First-principles data

Cl4 Se1 Te3 Zr2 (Cm); r2SCAN meta-GGA; cell volume 600.0 Å³; number of atoms in the cell 20
Au4 Si4 Sr3 (Immm); r2SCAN meta-GGA; cell volume (22 atoms) 489.7 Å³
Nb1 S8 Ti3 (P-3m1); DFT-LDA; cell volume 210.4 Å³; number of atoms in the cell 12
BeSnSb2 (I-42d); HSEsol; cell volume 434.9 Å³; number of atoms in the cell 16; volume per atom 27.18 Å³
Ag1 In1 S4 Zn2 (I-42m); WC; cell volume 349.9 Å³; number of atoms in the cell 16; volume per atom 21.87 Å³
Al2 As1 Sb1 (P-4m2); PBEsol+D3(BJ)+SOC; cell volume 100.6 Å³; number of formula units Z 1
InGaO3 (P61); r2SCAN meta-GGA; cell volume 475.6 Å³; number of atoms in the cell 30
Al4 Ni1 Pt1 (Cmmm); r2SCAN meta-GGA; cell volume 168.8 Å³; number of atoms in the cell 12
NaGaSSe (I212121); OFR2; cell volume 380.5 Å³; number of atoms in the cell 16
V2GeC MAX phase; DFT-LDA; cell volume 90.00 Å³; number of atoms in the cell 8
Nb3 S4 (P63/m); DFT (PBEsol); cell volume 263.4 Å³; number of formula units Z 2
Br1 Cl11 Cs4 Pb4 (Pm); PET-OMAD-S+D3(BJ) (machine-learned potential); cell volume 617.5 Å³; number of formula units Z 1
Ba2 Cu11 Sc4 (P-3m1); r2SCAN meta-GGA; cell volume 365.2 Å³; number of atoms in the cell 17
Ge1 Nb1 Ni1 (P4/nmm); DFT (PBEsol); cell volume (6 atoms) 84.25 Å³
Y5Zn (P4/mmm); SevenNet-0 (machine-learned potential); cell volume (Z = 1) 176.8 Å³; volume per atom 29.47 Å³
La1 Mn3 O12 V4 (Im-3); r2SCAN+U; cell volume (40 atoms) 419.6 Å³
B4 Mo3 Nb1 (Amm2); r2SCAN meta-GGA; cell volume (16 atoms) 169.0 Å³; volume per atom 10.56 Å³
In17 Re1 Se27 (P1); r2SCAN+rVV10; cell volume 1179 Å³; number of formula units Z 1
Ba1 Bi1 Na1 (P4/nmm); DFT-LDA; cell volume 207.2 Å³; number of atoms in the cell 6; volume per atom 34.53 Å³
Ba2CuTe3 (C2/m); r2SCAN meta-GGA; cell volume (Z = 4) 945.1 Å³
MgHfO3 (C2/m); PBE0; cell volume (20 atoms) 250.4 Å³
Hf1 O4 Sn1 (P-4m2); SCAN; cell volume (Z = 1) 67.15 Å³; volume per atom 11.19 Å³
Ge2 Si1 (C2/m); PET-OMAD-S (machine-learned potential); cell volume 260.6 Å³; number of formula units Z 4
HgGa2PbCl4 (C2/m); DFT (PBEsol); cell volume (Z = 2) 419.1 Å³; volume per atom 26.19 Å³